DFT results

Within PBEsol+D3, HP3-silicon(IV) sulfide is found to have a conventional cell volume of 249.2 Å³ and a number of formula units Z of 4. PtSr (Cmcm, orthorhombic) was studied in DFT-PBE, where its volume of the conventional unit cell equals 216.3 Å³ and its number of formula units Z equals 4. Within PET-MAD-S 1.6 (machine-learned potential), Be2Li3NaTe4 (Cm, monoclinic) is found to have a unit-cell volume of 464.4 Å³ and a number of formula units Z of 2. KTlAs2F12 (P-1, triclinic) was studied in PET-MAD-S 1.6 (machine-learned potential), where its volume of the unit cell (16 atoms) equals 231.8 Å³. WZn3N4 (I-42m, tetragonal) was studied in DFT-HSE06, where its unit cell volume equals 196.0 Å³, its number of formula units Z equals 2 and its volume per atom equals 12.25 Å³. Hf3O3N2 (Cm, monoclinic) was studied in DFT-r2SCAN, where its volume of the unit cell (Z = 4) equals 447.0 Å³. RuSc2PbO6 (R3, rhombohedral) was studied in DFT-r2SCAN, where its volume of the unit cell (hexagonal axes, 30 atoms) equals 380.3 Å³. ordered Zr0.5Ti0.5O2 (Cmmm, orthorhombic) was studied in DFT-PBE, where its volume of the conventional unit cell (12 atoms) equals 142.5 Å³. ordered Cs0.5Li1.5O (C2/m, monoclinic) was studied in DFT-r2SCAN, where its unit cell volume equals 327.4 Å³, its number of atoms in the cell equals 24 and its volume per atom equals 13.64 Å³. Th3CeCa4As8 (R-3m, rhombohedral) was studied in r2SCAN+rVV10, where its unit-cell volume (hexagonal axes, 48 atoms) equals 1296 Å³. Within DFT-PBEsol, Ba5Bi4 (Cmce) is found to have a unit cell volume of 1501 Å³ and a number of formula units Z of 4. osmium(VI) oxide (Pm-3m, cubic) was studied in DFT-r2SCAN, where its unit cell volume (Z = 1) equals 51.88 Å³. HfSn2GeN4 (Cm, monoclinic) was studied in DFT-HSE06, where its conventional cell volume equals 245.1 Å³ and its number of formula units Z equals 2. Within GFN1-xTB (tight binding), SnGe (P-3m1) is found to have a cell volume V of 114.2 Å³ and a number of formula units Z of 2. Within rev-vdW-DF2, Ge2Al2S5 (P-3m1, trigonal) is found to have a unit cell volume (Z = 1) of 171.1 Å³. SnSi2 (I-4m2, tetragonal) was studied in DFT-r2SCAN, where its volume of the conventional unit cell (12 atoms) equals 295.3 Å³ and its volume per atom equals 24.61 Å³.